Simulation summary

Calculations on magnesium mercury zinc fluoride (MgHgZnF6) in P-31c with r²SCAN yield a modulus of the zinc nuclear quadrupole coupling e²Qq/h of 4.91 MHz, a highest-frequency Zn NQR line of 1.47 MHz, an EFG tensor eigenvalue V_zz for F of -6.90 ×10²¹ V/m² and an asymmetry parameter of the electric field gradient at F of 0.93.
Calculations on Y8P3Se4S in R-3m with r²SCAN yield an imaginary part of the interband dielectric function at 3 eV of 3.8 and an imaginary part of the interband dielectric function at 5 eV of 7.6.
Calculations on SrMgZnN2 in I4mm with r²SCAN yield a theoretical band gap of 0.40 eV.
Calculations on VSe2 (vanadium diselenide) in P-3m1 (ferromagnetic (10-11) sheets with alternating magnetization) with MS-PBEl (remark: doubtful) yield a magnetic moment of 0.00 μ_B/atom.